Computed values

C14H16N2NiO6 (P21/c)
functional: r2SCAN+rVV10
mean Bader atomic volume of nitrogen: 12.3 Å3
mean Bader atomic volume of hydrogen: 4.8 Å3
mean Bader atomic volume of nickel: 8.8 Å3
mean Bader atomic volume of carbon: 8.8 Å3
mean Bader atomic volume of oxygen: 16.0 Å3

Ag3As2O8 (P-1)
functional: DFT (r2SCAN)
mean Bader atomic volume of silver: 17.2 Å3
mean Bader atomic volume of arsenic: 7.8 Å3
mean Bader atomic volume of oxygen: 14.4 Å3

Al4NiY (Cmcm)
functional: DFT (r2SCAN)
mean Bader atomic volume of yttrium: 15.8 Å3
mean Bader atomic volume of nickel: 28.0 Å3
mean Bader atomic volume of aluminum: 14.6 Å3

Bi5Al3Br12 (R-3c)
functional: r2SCAN+rVV10
mean Bader atomic volume of bismuth: 35.2 Å3
mean Bader atomic volume of aluminum: 5.2 Å3
mean Bader atomic volume of bromine: 38.3 Å3

Mg3YZn8 (P3m1)
functional: DFT (r2SCAN)
mean Bader atomic volume of yttrium: 16.3 Å3
mean Bader atomic volume of magnesium: 6.9 Å3
mean Bader atomic volume of zinc: 20.6 Å3

antimony (Pm-3m)
functional: r2SCAN+rVV10
mean Bader atomic volume of antimony: 29.0 Å3

S2Se3Sn6Te (C2/m)
functional: r2SCAN+rVV10
mean Bader atomic volume of tin: 24.1 Å3
mean Bader atomic volume of tellurium: 36.5 Å3
mean Bader atomic volume of selenium: 30.1 Å3
mean Bader atomic volume of sulfur: 27.3 Å3

CdDy2Te4 (Fd-3m)
functional: r2SCAN+rVV10
mean Bader atomic volume of dysprosium: 17.8 Å3
mean Bader atomic volume of cadmium: 24.6 Å3
mean Bader atomic volume of tellurium: 46.0 Å3